## Ga2GeS (I-42d)
HSE06 results
E_form: -0.4 eV per atom

## RhPrGe (Pnma)
r²SCAN results
CIE 1976 lightness: 74
CIE 1976 a* coordinate: -6
CIELAB yellow-blue coordinate b*: 3
chroma (C*ab): 6

## ZrTiSi (75% Zr) (Pnma), random solid solution
r²SCAN results
enthalpy of mixing: 27.4 meV per atom
regular-solution interaction parameter: 0.292 eV per shared site
density: 5.30 g/cm3
(V − V_Vegard)/V_Vegard: 0.6 %

## InAuHf2 (P4/mmm)
r²SCAN results
n(In 5p) per atom summed over filled states: 2.4
indium 5p band centre (filled states only, Fermi level at zero): -3.19 eV

## Pd3Cu4Au (P4/mmm)
r²SCAN results
unscreened plasma frequency: 5.76 eV
root mean square (RMS) electron velocity on the Fermi surface: 8.34 ×10⁵ m/s
electrical resistivity times electron MFP: 13.0 ×10⁻¹⁶ Ω m²
ħω_p,min: 5.67 eV
max. plasma freq.: 5.81 eV
ρ0λ along the best axis: 12.4 ×10⁻¹⁶ Ω m²

## NbV2Al (Fm-3m)
r²SCAN results
energy separation to the next valence band of the same spin: 0.00 eV

## Ag(C2H6N2S)(CN) (P-1)
r2SCAN+rVV10 results
EFG Vzz (Ag): -16.8 ×10²¹ V/m²
ηQ(Ag): 0.40
EFG Vzz (S): 21.0 ×10²¹ V/m²
ηQ(S): 0.29
absolute value of eQV_zz/h at the sulfur nucleus: 35.2 MHz
highest S NQR frequency: 17.8 MHz

## Rh2Ni3 (R-3m)
r²SCAN results
mean Bader basin volume V_Bader of Ni: 11.0 Å³
mean Bader basin volume V_Bader of Rh: 14.0 Å³

## SrCa8As6 (R-3)
r2SCAN+rVV10 results
cell volume per atom: 29 Å^3/atom

## Al2CoSc (Cmcm)
r²SCAN results
n(Sc 3d) per atom summed over filled states: 1.8
scandium 3d band centre (filled states only, Fermi level at zero): -1.90 eV
n(Co 3d) per atom summed over filled states: 8.1
cobalt 3d band centre (filled states only, Fermi level at zero): -1.49 eV
n(Al 3p) per atom summed over filled states: 2.4
aluminum 3p band centre (filled states only, Fermi level at zero): -3.03 eV

## InCe2Br8 (C2/m)
r2SCAN+U results
density of states effective mass for electrons: 2.7 m_e
NC (300 K): 1.1e+20 cm^-3
energy separation to the next conduction band of the same spin: 0.58 eV
hole effective mass: 2.4 m_e
density-of-states mass md* for holes: 3.0 m_e
effective valence band density of states (300 K): 1.3e+20 cm^-3

## SrMo2O12As2 (P21/c), at 300 K
r²SCAN results
median phonon group velocity (heat-carrying modes, minimum-κ direction): 1.4 km/s
median τ of heat-carrying phonons along the direction of lowest κ: 4.2 ps

## ScCu/3C-SiC(110)
r2SCAN with HSE06 band edges results
remark: this method failed its lab check
n-type Schottky barrier height: 0.54 eV
p-type Schottky barrier height: 1.68 eV

## CrPbO3 (Pm-3m)
r2SCAN+U results
λ at the reflectance dip: 390 nm
reflectivity at the dip: 20 %

## Ag3TeSe3Br (R3m), Se-site Sb, 1 in 12
LAK results
net spin magnetization integrated over the cell: 1 μB
highest spin moment of any atom: 0.284 μB

## Ga2Si2O7 (P21/c), O vacancy, site 4e at 0.3 0.51 0.15
r2SCAN with HSE06 band edges results
remark: further charges may be stable
zero-phonon energy for hole capture at a centre of charge 0: 3.00 eV
relaxation energy for hole capture in charge state 0: 2.30 eV
mean phonon energy Eph for capture of a hole by the 0 charge state: 37 meV
lower limit on the Huang–Rhys factor for hole capture by a center of charge 0: 63.0
classical barrier for nonradiative hole capture in charge state 0: 0.05 eV